Calculated properties

Mg2ZnP2 (space group P3m1), Li on Zn's site by HSE -> (0/1-) charge transition level above the VBM 0.00 eV, (0/1-) charge transition level below the CBM 1.65 eV